Within r2SCAN, Ta2NbRu in Fm-3m, #225 is found to have an electronic density of states at the Fermi level N(EF) of 0.59 per eV per atom.

Within r2SCAN+rVV10, a neutral Te vacancy in GeAs2Te4 in R-3m (site 6c at 0 0 0.13, Te-rich) is found to have a ΔM_net of 0.0 μ_B.

CuSb2F12 in P-1 was studied in r2SCAN+U+rVV10, where its Cu 3d orbital occupancy per atom equals 9.0, its normalized first moment of the occupied Cu 3d projected density of states about the VBM equals -2.68 eV, its Sb 5s orbital occupancy per atom equals 0.6, its normalized first moment of the occupied Sb 5s projected density of states about the VBM equals -7.57 eV, its Sb 5p orbital occupancy per atom equals 0.8 and its normalized first moment of the occupied Sb 5p projected density of states about the VBM equals -4.14 eV.

The (010) surface of MgHg2SeTe2 in Cm (9.0 Å film) was studied in PBEsol+D3, where its surface electron affinity (EA) equals 4.21 eV.

Cu3O2F2 in P21/c, #14 was studied in r2SCAN, where its average frequency weighted by the Cu partial VDOS equals 205 cm-1, its average frequency weighted by the O partial VDOS equals 484 cm-1 and its average frequency weighted by the F partial VDOS equals 244 cm-1.

ordered Hf0.5Zr0.5N in R-3m, #166 was studied in linear response in r2SCAN, where its electron-phonon mass enhancement parameter λ at the r2SCAN level equals 0.87.

Within r2SCAN+rVV10, amorphous Zn78In14Sn8 oxide (remark: a learned potential made the glass) is found to have a harmonic specific heat at 500 K of 0.518 J/g·K and a harmonic specific heat at 600 K of 0.531 J/g·K.

Cs3ScNp2Se6 in C2/m was studied in r2SCAN+rVV10 shifted to the HSE06 gap, where its long-wavelength limit of the optical refractive index n∞ equals 2.46, its high-frequency dielectric constant equals 6.03, its refractive index n (λ = 589 nm) equals 2.83, its long-wavelength Δn equals 0.320, its double refraction for 589 nm light equals 0.636 and its photon energy at which the direct absorption coefficient reaches 1 μm⁻¹ equals 1.66 eV.

Within r2SCAN, Zr2NiN in Cmcm, #63 is found to have a ρλ figure of merit along the worst transport axis of 16.5 ×10⁻¹⁶ Ω m².

In2CO in I-42d, #122 was studied in HISS, where its mean atomic volume equals 15.9 Å³/atom.

Sc5AgS8 in F-43m, #216 was studied in PET-OMAD-S+D3(BJ) (machine-learned potential), where its ΔEf equals -1.84 eV/atom.

Within HSE06, the Be_B-V_N complex in h-BN is found to have a complex binding energy (> 0 is attractive) for Fermi energy at the valence band edge of 2.45 eV, a complex binding energy (> 0 is attractive) for Fermi energy at mid-gap of 2.98 eV, a complex binding energy (> 0 is attractive) for Fermi energy at the conduction band edge of 0.66 eV and a complex binding energy (> 0 is attractive) for neutral defects of 5.64 eV.